Calculated properties

GaGeAsSe (space group P3m1), at 300 K / r²SCAN+rVV10 / cubic anharmonicity of the forces at classical thermal amplitudes as a percentage of the harmonic term: 16 / 4ph percentage of the scattering rate of heat-carrying modes: 8 / percentage of κ_lat carried by phonon coherences: 0.00
Ba₂Zn₂P₃ (space group C2/m, #12), at a temperature of 300 K / r²SCAN+rVV10 / cubic anharmonicity of the forces at classical thermal amplitudes as a percentage of the harmonic term: 21 / 4ph percentage of the scattering rate of heat-carrying modes: 21 / percentage of κ_lat carried by phonon coherences: 13
Ti₈C₅ (space group R3̄m, #166), at a temperature of 300 K / r2SCAN meta-GGA / cubic anharmonicity of the forces at classical thermal amplitudes as a percentage of the harmonic term: 12 / 4ph percentage of the scattering rate of heat-carrying modes: 1 / percentage of κ_lat carried by phonon coherences: 0.00
BaY2Ge3O10 (space group P21/m), at 600 K / r2SCAN meta-GGA / cubic anharmonicity of the forces at classical thermal amplitudes as a percentage of the harmonic term: 22 / 4ph percentage of the scattering rate of heat-carrying modes: 17 / percentage of κ_lat carried by phonon coherences: 35
Sr₅NbN₅ (space group Pbcm, #57), at a temperature of 600 K / r2SCAN meta-GGA / cubic anharmonicity of the forces at classical thermal amplitudes as a percentage of the harmonic term: 21 / 4ph percentage of the scattering rate of heat-carrying modes: 10 / percentage of κ_lat carried by phonon coherences: 35
CeMg₂H₇ (space group P4₁2₁2, #92), at a temperature of 300 K / r2SCAN meta-GGA / cubic anharmonicity of the forces at classical thermal amplitudes as a percentage of the harmonic term: 20 / 4ph percentage of the scattering rate of heat-carrying modes: 4 / percentage of κ_lat carried by phonon coherences: 8
FeBO3 (space group Pnma), at 600 K / r²SCAN+U / cubic anharmonicity of the forces at classical thermal amplitudes as a percentage of the harmonic term: 19 / 4ph percentage of the scattering rate of heat-carrying modes: 8 / percentage of κ_lat carried by phonon coherences: 12
Cs2NaScP2 (space group Ibam), at 300 K / r²SCAN+rVV10 / cubic anharmonicity of the forces at classical thermal amplitudes as a percentage of the harmonic term: 21 / 4ph percentage of the scattering rate of heat-carrying modes: 13 / percentage of κ_lat carried by phonon coherences: 6
Pb2UTeO8 (space group P21/c), at 600 K / r2SCAN meta-GGA / cubic anharmonicity of the forces at classical thermal amplitudes as a percentage of the harmonic term: 21 / 4ph percentage of the scattering rate of heat-carrying modes: 16 / percentage of κ_lat carried by phonon coherences: 32
Tl₂B₁₂H₁₂ (thallium dodecahydro-closo-dodecaborate) (space group Fm3̄, #202), at a temperature of 300 K / r2SCAN meta-GGA / cubic anharmonicity of the forces at classical thermal amplitudes as a percentage of the harmonic term: 16
Mg₆MnSe₈ (space group Fm3̄m, #225), at a temperature of 600 K / r2SCAN meta-GGA / cubic anharmonicity of the forces at classical thermal amplitudes as a percentage of the harmonic term: 29 / 4ph percentage of the scattering rate of heat-carrying modes: 14 / percentage of κ_lat carried by phonon coherences: 20
ZnIn₄P₄S (space group R3m, #160), at a temperature of 300 K / r²SCAN+rVV10 / cubic anharmonicity of the forces at classical thermal amplitudes as a percentage of the harmonic term: 18 / 4ph percentage of the scattering rate of heat-carrying modes: 17 / percentage of κ_lat carried by phonon coherences: 1
SrGaTaO₅ (space group C2/c, #15), at a temperature of 600 K / r2SCAN meta-GGA / cubic anharmonicity of the forces at classical thermal amplitudes as a percentage of the harmonic term: 22 / 4ph percentage of the scattering rate of heat-carrying modes: 15 / percentage of κ_lat carried by phonon coherences: 27
Li8GeO6 (space group P63cm), at 600 K / r2SCAN meta-GGA / cubic anharmonicity of the forces at classical thermal amplitudes as a percentage of the harmonic term: 29 / 4ph percentage of the scattering rate of heat-carrying modes: 8 / percentage of κ_lat carried by phonon coherences: 29
Mg2Sn3O8 (space group C2/m), at 600 K / r2SCAN meta-GGA / cubic anharmonicity of the forces at classical thermal amplitudes as a percentage of the harmonic term: 21 / 4ph percentage of the scattering rate of heat-carrying modes: 8 / percentage of κ_lat carried by phonon coherences: 9
MgAl2O4 (space group P3m1), at 300 K / r2SCAN meta-GGA / cubic anharmonicity of the forces at classical thermal amplitudes as a percentage of the harmonic term: 12 / 4ph percentage of the scattering rate of heat-carrying modes: 2
Gd₂CF₂ (space group P3̄m1, #164), at a temperature of 300 K / r2SCAN meta-GGA / cubic anharmonicity of the forces at classical thermal amplitudes as a percentage of the harmonic term: 16 / 4ph percentage of the scattering rate of heat-carrying modes: 6 / percentage of κ_lat carried by phonon coherences: 4
CaPd(CO3)2 (space group R-3), at 600 K / r2SCAN meta-GGA / cubic anharmonicity of the forces at classical thermal amplitudes as a percentage of the harmonic term: 20 / 4ph percentage of the scattering rate of heat-carrying modes: 26 / percentage of κ_lat carried by phonon coherences: 17
Sr3HoRhO6 (space group R-3c), at 600 K / r2SCAN meta-GGA / cubic anharmonicity of the forces at classical thermal amplitudes as a percentage of the harmonic term: 20 / 4ph percentage of the scattering rate of heat-carrying modes: 9 / percentage of κ_lat carried by phonon coherences: 18
Y₂ZrO₅ (space group Pnma, #62), at a temperature of 300 K / r2SCAN meta-GGA / cubic anharmonicity of the forces at classical thermal amplitudes as a percentage of the harmonic term: 11 / 4ph percentage of the scattering rate of heat-carrying modes: 4 / percentage of κ_lat carried by phonon coherences: 10
Hf3Te2 (space group I4/mmm), at 300 K / r²SCAN+rVV10 / cubic anharmonicity of the forces at classical thermal amplitudes as a percentage of the harmonic term: 15 / 4ph percentage of the scattering rate of heat-carrying modes: 4 / percentage of κ_lat carried by phonon coherences: 1
MnScGaS₄ (space group Pnma, #62), at a temperature of 600 K / r2SCAN meta-GGA / cubic anharmonicity of the forces at classical thermal amplitudes as a percentage of the harmonic term: 27 / 4ph percentage of the scattering rate of heat-carrying modes: 15 / percentage of κ_lat carried by phonon coherences: 26
NiO (space group Fm-3m), at 600 K / r²SCAN+U / cubic anharmonicity of the forces at classical thermal amplitudes as a percentage of the harmonic term: 24 / 4ph percentage of the scattering rate of heat-carrying modes: 17 / percentage of κ_lat carried by phonon coherences: 1
SrAgP (space group P6₃/mmc, #194), at a temperature of 300 K / r2SCAN meta-GGA / cubic anharmonicity of the forces at classical thermal amplitudes as a percentage of the harmonic term: 21 / 4ph percentage of the scattering rate of heat-carrying modes: 17 / percentage of κ_lat carried by phonon coherences: 2